Calculated properties

When ordered LiBa0.5Sr0.5As0.5P0.5 (space group P3m1, #156) is calculated with r²SCAN, the magnitude of e²qQ/h at the Sr site is 5.55 MHz, the highest NQR transition frequency for Sr is 0.925 MHz, the Vzz(As) is 2.96 ×10²¹ V/m², the electric field gradient asymmetry η at the arsenic nucleus is 0.00, the magnitude of e²qQ/h at the As site is 22.3 MHz and the highest NQR transition frequency for As is 11.1 MHz. When La6GeAs3Cl2 (space group C2/m) is calculated with r²SCAN+rVV10, the magnitude of e²qQ/h at the Cl site is 0.546 MHz and the highest NQR transition frequency for Cl is 0.273 MHz. When Al2ZnZr3 (space group P4/mmm, #123) is calculated with r²SCAN, the magnitude of e²qQ/h at the Al site is 9.36 MHz and the highest NQR transition frequency for Al is 2.81 MHz. We ran r²SCAN on CaGaPd (space group Pbcm, #57) and found that its magnitude of e²qQ/h at the Pd site is 149 MHz, its highest NQR transition frequency for Pd is 44.2 MHz, its Vzz(Ga) is -6.74 ×10²¹ V/m², its electric field gradient asymmetry η at the gallium nucleus is 0.10, its magnitude of e²qQ/h at the Ga site is 27.9 MHz and its highest NQR transition frequency for Ga is 14.0 MHz.